With r²SCAN, we obtain for a self-localized hole in Na3O6Rb2Re (C2/m, #12) a self-trapping energy of 1.04 eV, a trap level above the valence band edge of 2.50 eV, a lattice deformation energy of 1.46 eV and a hopping barrier of 0.43 eV.
Calculations on a self-localized hole in Ba2CaO6Pd3 (Fmmm, #69) with r²SCAN yield a self-trapping energy of 0.30 eV, a trap level above the valence band edge of 0.73 eV and a lattice deformation energy of 0.43 eV.
Calculations on a small electron polaron in alpha-BiO4Ta with r²SCAN yield a self-trapping energy of 0.37 eV, an energy level below the conduction band minimum of 1.53 eV, a lattice deformation energy of 1.16 eV and a hopping barrier of 0.07 eV.
Calculations on a self-localized hole in ordered Mg0.5Cd0.25Zn0.25S (I-42m, #121) with r²SCAN (remark: no self-trapped carrier was found) yield a self-trapping energy of 0.00 eV.
Calculations on a small electron polaron in I2K2ORb2 (I4/mmm, #139) with r2SCAN+rVV10 (remark: no self-trapped carrier was found) yield a self-trapping energy of 0.00 eV.
Calculations on a self-localized hole in AlBaGaTe4 (P4/nbm, #125) with r2SCAN+rVV10 (remark: no self-trapped carrier was found) yield a self-trapping energy of 0.00 eV.
With r²SCAN, we obtain for a self-localized hole in FNTh (R-3m, #166) (remark: no self-trapped carrier was found) a self-trapping energy of 0.00 eV.